Task: estimate the GGA-PBEsol result for a neutral Cd-on-Yb antisite defect in cubic YbCu4Cd [No. 216] (supercell size: 24 atoms, reference: pure elements).
Answer: E_f 1.6 eV

Task: estimate the r²SCAN result for a neutral vacant Ge site in cubic Hf3GeO8 [No. 215] (Ge-rich regime).
Answer: E_f 10.7 eV

Task: estimate the vdW-DF-C09 result for a neutral vacant As site in orthorhombic GaBAsSb [No. 25] (supercell size: 32 atoms, reference: pure elements) (remark: doubtful: it includes the strain energy of another functional's geometry).
Answer: E_f 0.4 eV

Q: What does HSE give for a neutral Ca vacancy in Ca2Cu3Ge [P63/mmc] (36-atom cell, from the pure elements) (remark: doubtful: it includes the strain energy of another functional's geometry)?
A: The E_f is 0.7 eV.